Simulation summary

hexagonal Mg<sub>6</sub>AgAu [P-6m2] / r2SCAN meta-GGA / interband ε2 (0.5 eV): 58 / interband ε2 (0.75 eV): 43 / interband ε2 (1 eV): 42 / interband ε2 (1.25 eV): 37 / interband ε2 (1.5 eV): 30 / interband ε2 (2 eV): 11
PdZn2 [P-3m1] / HSE06 hybrid DFT / volume: 15.0 Å³/atom
orthorhombic W<sub>2</sub>Mo<sub>3</sub>Si<sub>3</sub> [Ibam] / r2SCAN meta-GGA / electrons per atom (filled shells, W 5d): 5.1 / band centre from the Fermi level (filled shells, W 5d): -3.31 eV / electrons per atom (filled shells, Mo 4d): 5.4 / band centre from the Fermi level (filled shells, Mo 4d): -3.22 eV / electrons per atom (filled shells, Si 3p): 2.8 / band centre from the Fermi level (filled shells, Si 3p): -4.78 eV
rhombohedral MgGeO<sub>3</sub> (magnesium metagermanate) [R3], -3.6% biaxial strain in the (0001) plane / HSE06+BSE / refractive index at 589 nm with excitons: 1.929 [observed: unstrained MgGeO3 (phase not stated): refractive index = 1.759 (at 589 nm, greatest principal value)]
cubic Zr<sub>3</sub>TlS [Pm-3m] / r2SCAN meta-GGA / volume: 22.5 Å³/atom
monoclinic CaBi<sub>4</sub>S<sub>7</sub> [Cm], electrons as charge carriers / HSE06 with spin–orbit coupling / Seebeck coefficient at 600 K (doping 1e+18 per cm³): -473 μV/K / Seebeck coefficient at 600 K (doping 1e+19 per cm³): -277 μV/K / Seebeck coefficient at 600 K (doping 1e+20 per cm³): -101 μV/K
Ga2CS [P-4m2] / r2SCAN meta-GGA / density: 4.834 g/cm³ / mean distance to the nearest neighbour: 2.095 Å / lattice constant a: 3.489 Å / lattice constant c: 5.178 Å / mean distance from the Ga site to its 2 nearest neighbours: 2.003 Å
C15H13AgN8O3 [#2] / r2SCAN+rVV10 / electron mass (at 4° from [101]): 2.2 m_e / electron mass (at 12° from [1−1−1]): 16 m_e / electron mass (at 12° from the normal to the ac plane): 21 m_e
Cu(NH3)2CO3 [P21/c] / r2SCAN+rVV10 / elastic constant (C46): -5.7 GPa
Ca<sub>2</sub>VO<sub>4</sub>, thin (010)-oriented layer, about 14 Å thick (on the ordered crystal's own axes), with Pb for the outermost Ca / HSE06 hybrid DFT (remark: doubtful) / electron affinity: 3.57 eV
cubic Sc<sub>2</sub>Ni<sub>6</sub>C [Fm-3m] / r2SCAN meta-GGA / wavelength (dip in reflectance): 520 nm / reflectance (dip in reflectance): 47 %
monoclinic HfZrS<sub>6</sub> [Pm] / r2SCAN+rVV10 / electron effective mass: 0.76 m_e